[GFN1-xTB (tight binding)] TiSe2 (Pbcn) (remark: doubtful: it relaxed to a cell whose proportions differ from the given one's by over 8%): unit-cell volume (12 atoms) = 239.2 Å³
[DFT (r2SCAN)] W₂Os₄GaSb (P4/mmm): unit cell volume = 121.8 Å³, number of formula units Z = 1
[PBE+U] GdPt₂C (P6₂22): unit cell volume = 200.4 Å³, number of formula units Z = 3
[DFT-LDA] Ca₂SbI (P3m1): unit cell volume = 144.8 Å³, number of atoms in the cell = 4, volume per atom = 36.19 Å³
[PW91] BiAlO₃ (R3m): unit cell volume (hexagonal axes, Z = 3) = 172.0 Å³, volume per atom = 11.47 Å³
[GFN1-xTB (tight binding)] Nb2MoWS6Se2 (P1): unit cell volume = 201.7 Å³, number of atoms in the cell = 12
[revTPSS] tiemannite (HgSe): unit cell volume (8 atoms) = 237.9 Å³, volume per atom = 29.74 Å³
[DFT (r2SCAN)] Rb2Au5In8 (P-3m1): cell volume (15 atoms) = 424.6 Å³
[PET-OMat-S (machine-learned potential)] In₄AlP₅ (Imm2): unit cell volume = 503.2 Å³, number of formula units Z = 2
[DFT (PBE)] delta-MoN (P63mc): volume of the unit cell = 162.2 Å³, number of atoms in the cell = 16, volume per atom = 10.14 Å³
[DFT (r2SCAN)] D022 VNi₃: unit cell volume (8 atoms) = 86.88 Å³, volume per atom = 10.86 Å³
[PET-MAD-S 1.6 (machine-learned potential)] ordered RuGe₀.₅Si₀.₅ (P2₁): unit cell volume = 110.0 Å³, number of atoms in the cell = 8
[DFT (PBEsol)] CoNi₂Cu (C2/m): unit cell volume (Z = 2) = 84.79 Å³
[r2SCAN+U] Ba₂NiSbO₆ (R3̄m): volume of the unit cell (hexagonal axes) = 844.2 Å³, number of formula units Z = 6
[DFT-LDA] ScZrIn₆ (P4/mmm): conventional cell volume = 169.3 Å³, number of formula units Z = 1, volume per atom = 21.17 Å³
[DFT (PBE)] ordered Ti₀.₅Zr₀.₅N (P4/mmm): cell volume (4 atoms) = 44.14 Å³